DFT results

DFT-PBEsol run on cubic RuAl2Co (Fm-3m) finished: unit cell volume (16 atoms) = 196.3 Å³
DFT-r2SCAN run on rhombohedral FrK2Ag3Sb2 (R-3m) finished: unit cell volume (hexagonal axes) = 800.5 Å³, number of formula units Z = 3